Simulation summary

SrCu2Au3 (P6/mmm) | r2SCAN | colour CIELAB (L*): 80 | colour CIELAB (a*): 5 | colour CIELAB (b*): 6 | colour CIELAB (C*): 8
orthorhombic ThSn₂ (Cmcm) | r2SCAN | colour CIELAB (L*): 78 | colour CIELAB (a*): 1 | colour CIELAB (b*): 3 | colour CIELAB (C*): 3
Ti6Pd7Al16 (Fm-3m) | r2SCAN | colour CIELAB (L*): 79 | colour CIELAB (a*): 0.00 | colour CIELAB (b*): 6 | colour CIELAB (C*): 6
rhombohedral Y₈P₃OS₄ (R3̄m) | r2SCAN | colour CIELAB (L*): 50 | colour CIELAB (a*): 47 | colour CIELAB (b*): 7 | colour CIELAB (C*): 47